rev-vdW-DF2 gives MgSbTe2I (R-3m) an interlayer sliding barrier (at the harder gap if there are two) of 3.25 meV/Å^2.